[r2SCAN] hexagonal Ni₆Ge₂P (space group P-62m, hexagonal): PDOS(E_F) of nickel 3d orbitals per eV per atom of Ni = 0.21, PDOS(E_F) of germanium 4s orbitals per eV per atom of Ge = 0.040, PDOS(E_F) of germanium 4p orbitals per eV per atom of Ge = 0.17, PDOS(E_F) of phosphorus 3p orbitals per eV per atom of P = 0.14
[r2SCAN] orthorhombic LaTi₂AlO₆ (space group Pmc2₁, orthorhombic), neutral oxygen vacancy (site 1 of 4), 40-atom supercell, elemental reference states: ΔE_f = 5.7 eV
[r2SCAN] tetragonal CoRuSn₄ (space group I422, tetragonal), 99Ru Mössbauer parameters: isomer shift (IS) at the Ru site relative to Ru metal = -0.61 mm/s
[r2SCAN] rhombohedral YAu₃Al₇ (space group R-3c, rhombohedral): bulk modulus = 113 GPa